crystal & symmetry & method & remark & result \\
\hline
orthorhombic Co-Ni-Cu compound Co₃NiCu & Imm2, orthorhombic & EAM (force field) & - & volume of the conventional unit cell (10 atoms) 112.3 Å³ \\
Cd5S4Se & I-4m2 & PET-OMAD-S (machine-learned potential) & - & volume of the conventional unit cell 507.7 Å³; number of atoms in the cell 20; volume per atom 25.39 Å³ \\
hexagonal molybdenum niobium sulfide MoNbS₄ & P6̄m2, hexagonal & rev-vdW-DF2 & - & volume of the conventional unit cell 111.1 Å³; number of formula units Z 1 \\
rhombohedral sodium calcium mercury fluoride Na₂CaHgF₆ & R3, rhombohedral & DFT-r2SCAN & - & volume of the conventional unit cell (hexagonal axes) 439.5 Å³; number of formula units Z 3 \\
orthorhombic tin oxide SnO & Pmn2₁, orthorhombic & DFT (LDA) & doubtful: it relaxed to a cell whose proportions differ from the given one's by over 8% & volume of the conventional unit cell (4 atoms) 66.96 Å³ \\
rhombohedral Nb-Co-Ga compound NbCoGa & R3m, rhombohedral & DFT-r2SCAN & - & volume of the conventional unit cell (hexagonal axes, Z = 6) 264.2 Å³; volume per atom 14.68 Å³ \\
monoclinic ruthenium iridium telluride RuIr₂Te₆ & C2/m, monoclinic & DFT-r2SCAN & - & volume of the conventional unit cell (18 atoms) 432.5 Å³ \\
monoclinic PbSiC & Cm, monoclinic & DFT-r2SCAN & - & volume of the conventional unit cell 270.0 Å³; number of formula units Z 4 \\
orthorhombic silver copper oxide AgCuO₂ & Pmmm, orthorhombic & DFT-PBEsol & - & volume of the conventional unit cell (Z = 1) 50.15 Å³ \\
hexagonal dysprosium cobalt germanide DyCo₆Ge₆ & P6/mmm, hexagonal & DFT-PBE & - & volume of the conventional unit cell (Z = 1) 176.8 Å³; volume per atom 13.60 Å³ \\
rhombohedral mercury indium aluminum oxide HgInAlO₄ & R3m, rhombohedral & MACE-MPA-0 (machine-learned potential) & - & volume of the conventional unit cell (hexagonal axes, 21 atoms) 271.9 Å³; volume per atom 12.95 Å³ \\
cubic Sr-Rh compound SrRh₂ & Fd3̄m, cubic & DFT-r2SCAN & - & volume of the conventional unit cell 455.3 Å³; number of atoms in the cell 24 \\
tetragonal LiK₅O₂Po & P4/mmm, tetragonal & PET-MAD-S 1.6 (machine-learned potential) & - & volume of the conventional unit cell (9 atoms) 261.3 Å³ \\
2H-GaSb & - & DFT-PBE & - & volume of the conventional unit cell 120.0 Å³; number of formula units Z 2; volume per atom 30.00 Å³ \\
orthorhombic Al₃GaP₂Sb₂ & Amm2, orthorhombic & DFT-r2SCAN & - & volume of the conventional unit cell (16 atoms) 393.4 Å³ \\
Si3B2O9 & C2 & r2SCAN+rVV10 & - & volume of the conventional unit cell (Z = 2) 321.4 Å³ \\